DFT results

formula  space group  method  result
TiTa8W2  C2/m, no. 12  r2SCAN  convex hull distance ΔE_hull 23 meV/atom; energy of cohesion 7.69 eV atom⁻¹; Fermi-level density of states 1.03 per eV per atom; band-structure Sommerfeld coefficient γ_band 26.7 mJ/(mol K²); crystal density 16.06 g/cc; SOC-corrected formation energy -0.025 eV atom⁻¹
InTi4Te8  R-3m, no. 166  r²SCAN+rVV10  convex hull distance ΔE_hull 44 meV/atom; energy of cohesion 4.00 eV atom⁻¹; Fermi-level density of states 0.45 per eV per atom; band-structure Sommerfeld coefficient γ_band 13.8 mJ/(mol K²); crystal density 5.71 g/cc; SOC-corrected formation energy -0.738 eV atom⁻¹
Y4Te2SeS  P2/m, no. 10  r²SCAN+rVV10  convex hull distance ΔE_hull 40 meV/atom; energy of cohesion 5.40 eV atom⁻¹; Fermi-level density of states 0.31 per eV per atom; band-structure Sommerfeld coefficient γ_band 5.84 mJ/(mol K²); crystal density 5.86 g/cc; SOC-corrected formation energy -1.871 eV atom⁻¹
Ba3SnRuO7  I4mm, no. 107  r2SCAN  convex hull distance ΔE_hull 24 meV/atom; energy of cohesion 5.32 eV atom⁻¹; Fermi-level density of states 0.20 per eV per atom; band-structure Sommerfeld coefficient γ_band 5.6 mJ/(mol K²); crystal density 6.90 g/cc; SOC-corrected formation energy -2.355 eV atom⁻¹
ZrAuGaAl  Pmmm, no. 47  r2SCAN  convex hull distance ΔE_hull 46 meV/atom; energy of cohesion 4.47 eV atom⁻¹; Fermi-level density of states 0.38 per eV per atom; band-structure Sommerfeld coefficient γ_band 3.56 mJ/(mol K²); crystal density 9.17 g/cc; SOC-corrected formation energy -0.595 eV atom⁻¹
Ba3Mg2In  Cmmm, no. 65  r2SCAN  convex hull distance ΔE_hull 61 meV/atom; energy of cohesion 2.21 eV atom⁻¹; Fermi-level density of states 0.75 per eV per atom; band-structure Sommerfeld coefficient γ_band 10.56 mJ/(mol K²); crystal density 3.92 g/cc
Sr2NiPd3As4  P-4m2  r2SCAN  convex hull distance ΔE_hull 51 meV/atom; energy of cohesion 3.97 eV atom⁻¹; Fermi-level density of states 0.53 per eV per atom; band-structure Sommerfeld coefficient γ_band 12.6 mJ/(mol K²); crystal density 7.28 g/cc
AgAl7  P-1, no. 2  r2SCAN  convex hull distance ΔE_hull 40 meV/atom; energy of cohesion 3.47 eV atom⁻¹; Fermi-level density of states 0.36 per eV per atom; band-structure Sommerfeld coefficient γ_band 6.80 mJ/(mol K²); crystal density 3.81 g/cc
Hf5Zr3N2  Ibam, no. 72  r2SCAN  convex hull distance ΔE_hull 117 meV/atom; energy of cohesion 6.57 eV atom⁻¹; Fermi-level density of states 0.83 per eV per atom; band-structure Sommerfeld coefficient γ_band 19.6 mJ/(mol K²); crystal density 10.68 g/cc; SOC-corrected formation energy -0.729 eV atom⁻¹
BaMg3Pt2  C2/m, no. 12  r2SCAN  convex hull distance ΔE_hull 25 meV/atom; energy of cohesion 3.81 eV atom⁻¹; Fermi-level density of states 0.32 per eV per atom; band-structure Sommerfeld coefficient γ_band 4.56 mJ/(mol K²); crystal density 7.14 g/cc; SOC-corrected formation energy -0.691 eV atom⁻¹
Cr2VO6  P42/mnm, no. 136  r²SCAN+U  convex hull distance ΔE_hull 39 meV/atom; Fermi-level density of states 0.16 per eV per atom; band-structure Sommerfeld coefficient γ_band 3.42 mJ/(mol K²); crystal density 4.81 g/cc
TaPd2Pt5  I4/mmm  r2SCAN  convex hull distance ΔE_hull 0.0 meV/atom; energy of cohesion 6.03 eV atom⁻¹; Fermi-level density of states 0.91 per eV per atom; band-structure Sommerfeld coefficient γ_band 17.20 mJ/(mol K²); crystal density 18.45 g/cc; SOC-corrected formation energy -0.443 eV atom⁻¹
TiNbCrMn  F-43m, no. 216  r2SCAN  convex hull distance ΔE_hull 100 meV/atom; energy of cohesion 4.42 eV atom⁻¹; Fermi-level density of states 0.94 per eV per atom; band-structure Sommerfeld coefficient γ_band 8.84 mJ/(mol K²); crystal density 7.19 g/cc
Fe5Al2Si  I4/mmm, no. 139  r2SCAN  convex hull distance ΔE_hull 85 meV/atom; energy of cohesion 4.56 eV atom⁻¹; Fermi-level density of states 0.50 per eV per atom; band-structure Sommerfeld coefficient γ_band 9.44 mJ/(mol K²); crystal density 6.32 g/cc
ZrNiZn  P-62m, no. 189  r2SCAN  convex hull distance ΔE_hull 0.0 meV/atom; energy of cohesion 4.39 eV atom⁻¹; Fermi-level density of states 0.65 per eV per atom; band-structure Sommerfeld coefficient γ_band 4.62 mJ/(mol K²); crystal density 7.74 g/cc
Ba3ScNb2O9  P-3m1, no. 164  r2SCAN  convex hull distance ΔE_hull 6 meV/atom; energy of cohesion 6.55 eV atom⁻¹; Fermi-level density of states 0.23 per eV per atom; band-structure Sommerfeld coefficient γ_band 8.2 mJ/(mol K²); crystal density 6.25 g/cc